K3Mg2RbSb2 in P4mm was studied in r²SCAN, where its unit cell volume equals 337.1 Å³ and its number of formula units Z equals 1.
Within LDA, monoclinic indium orthotantalate is found to have a unit cell volume of 142.0 Å³ and a number of formula units Z of 2.
Within PBEsol, InSn4 in P6/mmm is found to have a unit cell volume of 133.1 Å³, a number of formula units Z of 1 and a volume per atom of 26.62 Å³.
Within PBEsol, In4GaSb5 in Imm2 is found to have a unit cell volume of 667.7 Å³ and a number of atoms in the cell of 20.